LaCeZn2As2O2 (space group P4mm) by r²SCAN -> 4f-projected electron count per Ce site in the occupied bands 1.2, centre of gravity of the occupied Ce 4f states with respect to the Fermi energy -0.71 eV, 3d-projected electron count per Zn site in the occupied bands 10, centre of gravity of the occupied Zn 3d states with respect to the Fermi energy -8.39 eV, 4s-projected electron count per As site in the occupied bands 1.7, centre of gravity of the occupied As 4s states with respect to the Fermi energy -11.74 eV